With r2SCAN meta-GGA, we obtain for Li2NpCl6 (P4_2/mnm, #136) a volume of 24.3 Å³/atom.

With PET-MAD-S 1.6 (machine-learned potential), we obtain for MgZn3Si4As8 (P1) a formation energy per atom of -0.30 eV/atom.

With r2SCAN meta-GGA, we obtain for ZrCuSn (P6_3/mmc, #194) an intraband plasma frequency of 3.28 eV, an rms band velocity at the Fermi level of 4.79 ×10⁵ m/s, a product of resistivity and mean free path of 22.9 ×10⁻¹⁶ Ω m², a minimum plasma energy ħω_p of 2.23 eV, a maximum plasma frequency of 4.74 eV and a product of bulk resistivity and mean free path (ρ_0λ) along the optimal axis of 11.7 ×10⁻¹⁶ Ω m².

Calculations on a nanosheet of Zr2Pt3Se10 (C2/m, #12) (1-layer-thick film) with r²SCAN+D3(BJ) yield a surface ionization potential (IP) of 5.59 eV.